{"formula": "Cd2Ga2S5", "sg": "C2, No. 5", "xc": "HSE06+D3", "cell volume (18 atoms) [Å³]": 403.9}
{"formula": "monoclinic cobalt diarsenide", "xc": "r²SCAN", "cell volume (Z = 4) [Å³]": 184.0}
{"formula": "Ca7Mo4O19", "sg": "C2/m, No. 12", "xc": "r²SCAN", "cell volume (Z = 2) [Å³]": 720.6, "volume per atom [Å³]": 12.01}
{"formula": "half-Heusler ScNiSb", "sg": "F-43m", "xc": "r2SCAN+rVV10", "cell volume (Z = 4) [Å³]": 222.2}
{"formula": "AuInO2", "sg": "P63/mmc", "xc": "PBEsol", "cell volume (Z = 2) [Å³]": 117.3}
{"formula": "platinum manganese", "sg": "P4/mmm, No. 123", "xc": "rev-vdW-DF2", "cell volume [Å³]": 28.68, "number of formula units Z": 1}
{"formula": "HfWO4", "sg": "P4/mmm, No. 123", "xc": "PBE", "cell volume [Å³]": 62.88, "number of formula units Z": 1, "volume per atom [Å³]": 10.48}
{"formula": "K2PdBr3F3", "sg": "Fmm2, No. 42", "xc": "r2SCAN+rVV10", "cell volume [Å³]": 824.0, "number of atoms in the cell": 36}
{"formula": "NbW5CN5", "sg": "Pm, No. 6", "xc": "HSE06", "cell volume [Å³]": 122.1, "number of atoms in the cell": 12, "volume per atom [Å³]": 10.17}
{"formula": "KYO2", "sg": "R-3m", "xc": "r²SCAN", "cell volume (hexagonal axes) [Å³]": 192.2, "number of atoms in the cell": 12, "volume per atom [Å³]": 16.02}
{"formula": "CsTlCdBr4", "sg": "P21/m, No. 11", "xc": "r2SCAN+rVV10", "cell volume (14 atoms) [Å³]": 498.1}
{"formula": "TiNi3Al2", "sg": "P4/mmm, No. 123", "xc": "r²SCAN", "cell volume [Å³]": 73.57, "number of formula units Z": 1}
{"formula": "CsCl-type RbI", "sg": "Pm-3m", "xc": "MS2", "cell volume [Å³]": 87.10, "number of atoms in the cell": 2}
{"formula": "Ti3Ta2NbFe3Ru3", "sg": "Cmm2, No. 35", "xc": "PET-OMat-S (machine-learned potential)", "cell volume [Å³]": 350.1, "number of atoms in the cell": 24, "volume per atom [Å³]": 14.59}
{"formula": "Ba2MgAgAu4Zn4", "sg": "C2/m, No. 12", "xc": "r2SCAN+rVV10", "cell volume (24 atoms) [Å³]": 524.8}
{"formula": "BaSrTa2O6", "sg": "P4/mmm", "xc": "vdW-DF-cx", "cell volume [Å³]": 133.7, "number of formula units Z": 1, "volume per atom [Å³]": 13.37}
{"formula": "ReMnIr6", "sg": "P4/mmm, No. 123", "xc": "r²SCAN", "cell volume [Å³]": 113.2, "number of atoms in the cell": 8}
{"formula": "Ge3Sn5", "sg": "R3m", "xc": "GFN1-xTB (tight binding)", "cell volume (hexagonal axes, 24 atoms) [Å³]": 719.9}
{"formula": "MAX-phase V2GeC", "xc": "r²SCAN", "cell volume [Å³]": 93.90, "number of formula units Z": 2}
{"formula": "Cu2HgSiTe4", "sg": "Pmn21, No. 31", "xc": "HSE06", "cell volume (16 atoms) [Å³]": 451.2}
{"formula": "PrMg4Zr", "sg": "P4/nmm, No. 129", "xc": "r²SCAN", "cell volume [Å³]": 290.5, "number of atoms in the cell": 12, "volume per atom [Å³]": 24.21}
{"formula": "ZrTaCSi", "sg": "R3m, No. 160", "xc": "PBEsol", "cell volume (hexagonal axes, 12 atoms) [Å³]": 176.8}
{"formula": "Sc2GaN3", "sg": "P-3m1, No. 164", "xc": "AM05", "cell volume (6 atoms) [Å³]": 63.48}
{"formula": "Hf4Ni4BiSb3", "sg": "Pmm2, No. 25", "xc": "r2SCAN+D3(BJ)", "cell volume [Å³]": 249.3, "number of atoms in the cell": 12}